Calculated properties

BaY₂Si₂O₇F₂ (P1̄), nitrogen substitutional on oxygen (NO), site 2i at 0.32 0.07 0.35 / r2SCAN with HSE06 band edges / zero phonon line (electron capture at charge 0) 4.68 eV / relaxation energy (electron capture at charge 0) 1.41 eV / mean phonon energy (electron capture at charge 0) 75 meV / lower bound on the Huang Rhys factor (electron capture at charge 0) 18.7 / emission peak if radiative (electron capture at charge 0) 3.26 eV
AlVO₄ (C2/m), oxygen vacancy defect (Va_O), site 4i at 0.14 0 0.01 / r2SCAN with HSE06 band edges (remark: further charges may be stable) / zero phonon line (hole capture at charge +1) 2.45 eV / relaxation energy (hole capture at charge +1) 0.75 eV / mean phonon energy (hole capture at charge +1) 92 meV / lower bound on the Huang Rhys factor (hole capture at charge +1) 8.2 / classical barrier to nonradiative capture (hole capture at charge +1) 0.95 eV / emission peak if radiative (hole capture at charge +1) 1.70 eV
Ba₂TiSnO₆ (Fm3̄m), tin on the barium site (SnBa) / r2SCAN with HSE06 band edges (remark: further charges may be stable) / zero phonon line (electron capture at charge +2) 2.79 eV / relaxation energy (electron capture at charge +2) 1.49 eV / mean phonon energy (electron capture at charge +2) 46 meV / lower bound on the Huang Rhys factor (electron capture at charge +2) 32.1 / emission peak if radiative (electron capture at charge +2) 1.31 eV
MgCN₂ (P6₃/mmc), dysprosium substitutional on magnesium (DyMg) / r2SCAN with HSE06 band edges (remark: further charges may be stable) / zero phonon line (hole capture at charge -1) 3.80 eV / relaxation energy (hole capture at charge -1) 1.52 eV / mean phonon energy (hole capture at charge -1) 91 meV / lower bound on the Huang Rhys factor (hole capture at charge -1) 16.8 / classical barrier to nonradiative capture (hole capture at charge -1) 0.85 eV / emission peak if radiative (hole capture at charge -1) 2.28 eV
MnAlSi (I4mm), Si vacancy / r2SCAN with HSE06 band edges (remark: further charges may be stable) / zero phonon line (hole capture at charge -4) 1.29 eV / relaxation energy (hole capture at charge -4) 0.15 eV / mean phonon energy (hole capture at charge -4) 43 meV / lower bound on the Huang Rhys factor (hole capture at charge -4) 3.5 / classical barrier to nonradiative capture (hole capture at charge -4) 2.14 eV / emission peak if radiative (hole capture at charge -4) 1.14 eV
YAG (Y₃Al₅O₁₂) (Ia3̄d), zirconium substitutional on yttrium (ZrY) / r2SCAN with HSE06 band edges / zero phonon line (hole capture at charge 0) 4.98 eV / relaxation energy (hole capture at charge 0) 0.95 eV / mean phonon energy (hole capture at charge 0) 73 meV / lower bound on the Huang Rhys factor (hole capture at charge 0) 13.0 / classical barrier to nonradiative capture (hole capture at charge 0) 4.26 eV / emission peak if radiative (hole capture at charge 0) 4.02 eV
Na₂Ta₄O₁₁ (R3̄c), nitrogen substitutional on oxygen (NO), site 18e at 0.75 0 0.25 / r2SCAN with HSE06 band edges (remark: further charges may be stable) / zero phonon line (electron capture at charge 0) 3.00 eV / relaxation energy (electron capture at charge 0) 1.16 eV / mean phonon energy (electron capture at charge 0) 56 meV / lower bound on the Huang Rhys factor (electron capture at charge 0) 20.6 / classical barrier to nonradiative capture (electron capture at charge 0) 0.74 eV / emission peak if radiative (electron capture at charge 0) 1.84 eV
2H-MoS₂, interstitial ruthenium atom (Ruᵢ) / r2SCAN+rVV10 with HSE06 band edges (remark: further charges may be stable) / zero phonon line (hole capture at charge -1) 0.81 eV / relaxation energy (hole capture at charge -1) 0.06 eV / emission peak if radiative (hole capture at charge -1) 0.75 eV / emission width at 300 K (hole capture at charge -1) 0.13 eV
ZnGa2S4 (P-42m), Mg on Ga's site / r2SCAN with HSE06 band edges (remark: further charges may be stable) / zero phonon line (electron capture at charge 0) 2.50 eV / relaxation energy (electron capture at charge 0) 0.53 eV / mean phonon energy (electron capture at charge 0) 26 meV / lower bound on the Huang Rhys factor (electron capture at charge 0) 20.4 / classical barrier to nonradiative capture (electron capture at charge 0) 1.83 eV / emission peak if radiative (electron capture at charge 0) 1.97 eV
Sn₂O(CN₂) (Pccn), antimony substitutional on tin (SbSn) / r2SCAN with HSE06 band edges (remark: further charges may be stable) / zero phonon line (hole capture at charge -3) 1.38 eV / relaxation energy (hole capture at charge -3) 0.50 eV / mean phonon energy (hole capture at charge -3) 49 meV / classical barrier to nonradiative capture (hole capture at charge -3) 0.39 eV / emission peak if radiative (hole capture at charge -3) 0.88 eV / emission width at 300 K (hole capture at charge -3) 0.43 eV
Ag₁₀Si₄O₁₃ (P1̄), aluminum substitutional on silicon (AlSi), site 2i at 0.22 0.58 0.75 / r2SCAN with HSE06 band edges (remark: further charges may be stable) / zero phonon line (electron capture at charge 0) 0.94 eV / relaxation energy (electron capture at charge 0) 0.54 eV / mean phonon energy (electron capture at charge 0) 51 meV / classical barrier to nonradiative capture (electron capture at charge 0) 0.07 eV
Zn2Ge2As3P (C2), O on As's site, site 2a at 0 0.74 0 / r2SCAN with HSE06 band edges (remark: further charges may be stable) / zero phonon line (electron capture at charge +1) 0.72 eV / relaxation energy (electron capture at charge +1) 0.66 eV / mean phonon energy (electron capture at charge +1) 10 meV / lower bound on the Huang Rhys factor (electron capture at charge +1) 67.2 / classical barrier to nonradiative capture (electron capture at charge +1) 0.00 eV
MgAl2SiN4 (I-42m), B on Si's site / r2SCAN with HSE06 band edges (remark: further charges may be stable) / zero phonon line (electron capture at charge 0) 2.75 eV / relaxation energy (electron capture at charge 0) 0.87 eV / mean phonon energy (electron capture at charge 0) 87 meV / lower bound on the Huang Rhys factor (electron capture at charge 0) 10.0 / classical barrier to nonradiative capture (electron capture at charge 0) 1.01 eV / emission peak if radiative (electron capture at charge 0) 1.88 eV
Ba₃As₁₄ (P2₁/c), selenium substitutional on arsenic (SeAs), site 4e at 0.39 0.56 0.82 / r2SCAN+rVV10 with HSE06 band edges / zero phonon line (hole capture at charge 0) 1.00 eV / relaxation energy (hole capture at charge 0) 0.43 eV / mean phonon energy (hole capture at charge 0) 10 meV / lower bound on the Huang Rhys factor (hole capture at charge 0) 44.9 / classical barrier to nonradiative capture (hole capture at charge 0) 0.19 eV / emission peak if radiative (hole capture at charge 0) 0.57 eV
Y2MoO3(SeO3)3 (P-1), V on Mo's site / r2SCAN with HSE06 band edges / zero phonon line (electron capture at charge 0) 2.92 eV / relaxation energy (electron capture at charge 0) 0.95 eV / mean phonon energy (electron capture at charge 0) 65 meV / lower bound on the Huang Rhys factor (electron capture at charge 0) 14.7 / classical barrier to nonradiative capture (electron capture at charge 0) 1.02 eV / emission peak if radiative (electron capture at charge 0) 1.97 eV
Cu₂AlBSe₄ (I4̄), magnesium substitutional on copper (MgCu), site 2c at 0 0.5 0.25 / r2SCAN with HSE06 band edges / zero phonon line (hole capture at charge -1) 2.00 eV / relaxation energy (hole capture at charge -1) 0.37 eV / mean phonon energy (hole capture at charge -1) 35 meV / lower bound on the Huang Rhys factor (hole capture at charge -1) 10.5 / classical barrier to nonradiative capture (hole capture at charge -1) 1.83 eV / emission peak if radiative (hole capture at charge -1) 1.64 eV
Li₃NbO₄ (I4̄3m), oxygen vacancy defect (VO), site 24g at 0.12 0.12 0.64 / HSE06 (remark: further charges may be stable) / zero phonon line (hole capture at charge +1) 3.54 eV / relaxation energy (hole capture at charge +1) 1.25 eV / mean phonon energy (hole capture at charge +1) 68 meV / lower bound on the Huang Rhys factor (hole capture at charge +1) 18.4 / classical barrier to nonradiative capture (hole capture at charge +1) 1.05 eV / emission peak if radiative (hole capture at charge +1) 2.30 eV
BaTi5O11 (P21/c), Ba vacancy / r2SCAN with HSE06 band edges (remark: further charges may be stable) / zero phonon line (electron capture at charge +2) 2.88 eV / relaxation energy (electron capture at charge +2) 1.87 eV / emission width at 300 K (electron capture at charge +2) 0.89 eV
marcasite-type FeSe2 (Pnnm), S on Se's site / r2SCAN with HSE06 band edges / zero phonon line (electron capture at charge +1) 1.26 eV / relaxation energy (electron capture at charge +1) 0.17 eV / mean phonon energy (electron capture at charge +1) 33 meV / lower bound on the Huang Rhys factor (electron capture at charge +1) 5.2 / classical barrier to nonradiative capture (electron capture at charge +1) 1.76 eV / emission peak if radiative (electron capture at charge +1) 1.09 eV
C₁₀H₁₀N₂S₆Zn (C2/c), oxygen substitutional on nitrogen (ON) / r2SCAN+rVV10 with HSE06 band edges / zero phonon line (electron capture at charge +1) 2.15 eV / relaxation energy (electron capture at charge +1) 0.47 eV / mean phonon energy (electron capture at charge +1) 79 meV / classical barrier to nonradiative capture (electron capture at charge +1) 1.48 eV / emission peak if radiative (electron capture at charge +1) 1.67 eV / emission width at 300 K (electron capture at charge +1) 0.48 eV
TiGeO₄ (Cmmm), niobium substitutional on titanium (NbTi) / r2SCAN with HSE06 band edges (remark: further charges may be stable) / zero phonon line (hole capture at charge 0) 2.66 eV / relaxation energy (hole capture at charge 0) 0.71 eV / mean phonon energy (hole capture at charge 0) 77 meV / lower bound on the Huang Rhys factor (hole capture at charge 0) 9.1 / classical barrier to nonradiative capture (hole capture at charge 0) 1.35 eV / emission peak if radiative (hole capture at charge 0) 1.95 eV
Ba₂MgAs₂ (Cmc2₁), cobalt substitutional on magnesium (CoMg) / r2SCAN+rVV10 with HSE06 band edges / zero phonon line (hole capture at charge -1) 0.93 eV / relaxation energy (hole capture at charge -1) 0.26 eV / mean phonon energy (hole capture at charge -1) 17 meV / lower bound on the Huang Rhys factor (hole capture at charge -1) 15.7 / classical barrier to nonradiative capture (hole capture at charge -1) 0.41 eV / emission peak if radiative (hole capture at charge -1) 0.66 eV
CdGaPS (R3m), O on P's site / r2SCAN with HSE06 band edges / zero phonon line (hole capture at charge -1) 1.22 eV / relaxation energy (hole capture at charge -1) 0.44 eV / mean phonon energy (hole capture at charge -1) 32 meV / classical barrier to nonradiative capture (hole capture at charge -1) 0.34 eV / emission peak if radiative (hole capture at charge -1) 0.78 eV / emission width at 300 K (hole capture at charge -1) 0.38 eV
Al₄TiO₈ (C2/m), gadolinium substitutional on titanium (GdTi) / r2SCAN with HSE06 band edges (remark: further charges may be stable) / zero phonon line (electron capture at charge 0) 2.56 eV / relaxation energy (electron capture at charge 0) 1.50 eV / mean phonon energy (electron capture at charge 0) 69 meV / lower bound on the Huang Rhys factor (electron capture at charge 0) 21.9 / classical barrier to nonradiative capture (electron capture at charge 0) 0.19 eV / emission peak if radiative (electron capture at charge 0) 1.06 eV
Mg₂TaN₃ (C2/m), nitrogen vacancy defect (VN), site 8j at 0.25 0.17 0.27 / r2SCAN with HSE06 band edges (remark: further charges may be stable) / zero phonon line (hole capture at charge +2) 1.14 eV / relaxation energy (hole capture at charge +2) 0.59 eV / mean phonon energy (hole capture at charge +2) 55 meV / lower bound on the Huang Rhys factor (hole capture at charge +2) 10.7 / classical barrier to nonradiative capture (hole capture at charge +2) 0.13 eV / emission peak if radiative (hole capture at charge +2) 0.55 eV
BaGa4O7 (Pmn21), Ni on Ga's site, site 4b at 0.25 0.19 0.48 / r2SCAN with HSE06 band edges / zero phonon line (hole capture at charge -1) 2.72 eV / relaxation energy (hole capture at charge -1) 1.15 eV / mean phonon energy (hole capture at charge -1) 54 meV / lower bound on the Huang Rhys factor (hole capture at charge -1) 21.3 / classical barrier to nonradiative capture (hole capture at charge -1) 0.53 eV / emission peak if radiative (hole capture at charge -1) 1.57 eV
K₂GeSe₃ (P1̄), selenium vacancy defect (VSe), site 2i at 0.37 0.81 0.92 / r2SCAN+rVV10 with HSE06 band edges (remark: further charges may be stable) / zero phonon line (electron capture at charge +1) 2.01 eV / relaxation energy (electron capture at charge +1) 0.76 eV / mean phonon energy (electron capture at charge +1) 24 meV / lower bound on the Huang Rhys factor (electron capture at charge +1) 31.7 / classical barrier to nonradiative capture (electron capture at charge +1) 0.51 eV / emission peak if radiative (electron capture at charge +1) 1.25 eV
BaSi₂O₂N₂ (Pbcn), aluminum substitutional on silicon (AlSi) / r2SCAN with HSE06 band edges (remark: further charges may be stable) / zero phonon line (electron capture at charge 0) 3.36 eV / relaxation energy (electron capture at charge 0) 1.21 eV / mean phonon energy (electron capture at charge 0) 78 meV / lower bound on the Huang Rhys factor (electron capture at charge 0) 15.6 / classical barrier to nonradiative capture (electron capture at charge 0) 0.95 eV / emission peak if radiative (electron capture at charge 0) 2.15 eV
Ac3Si2S8I (C2/c), Si vacancy / r2SCAN+rVV10 with HSE06 band edges (remark: further charges may be stable) / zero phonon line (hole capture at charge -1) 2.10 eV / relaxation energy (hole capture at charge -1) 1.58 eV
coesite (SiO₂) (C2/c), silicon self-interstitial (Siᵢ) / r2SCAN with HSE06 band edges / zero phonon line (hole capture at charge 0) 4.19 eV / relaxation energy (hole capture at charge 0) 1.72 eV / mean phonon energy (hole capture at charge 0) 75 meV / lower bound on the Huang Rhys factor (hole capture at charge 0) 23.1 / classical barrier to nonradiative capture (hole capture at charge 0) 0.89 eV / emission width at 300 K (hole capture at charge 0) 0.89 eV
olivine-type MgAl₂S₄, nitrogen substitutional on sulfur (NS), site 4c at 0.42 0.25 0.29 / r2SCAN with HSE06 band edges (remark: further charges may be stable) / zero phonon line (electron capture at charge 0) 3.11 eV / relaxation energy (electron capture at charge 0) 1.11 eV / mean phonon energy (electron capture at charge 0) 39 meV / lower bound on the Huang Rhys factor (electron capture at charge 0) 28.0 / classical barrier to nonradiative capture (electron capture at charge 0) 0.91 eV / emission peak if radiative (electron capture at charge 0) 2.00 eV
HfZrO₄ (Cmmm), indium substitutional on zirconium (InZr) / DD-RSH-CAM (remark: further charges may be stable) / zero phonon line (electron capture at charge 0) 5.04 eV / relaxation energy (electron capture at charge 0) 1.59 eV / mean phonon energy (electron capture at charge 0) 47 meV / lower bound on the Huang Rhys factor (electron capture at charge 0) 33.7 / classical barrier to nonradiative capture (electron capture at charge 0) 1.87 eV / emission peak if radiative (electron capture at charge 0) 3.45 eV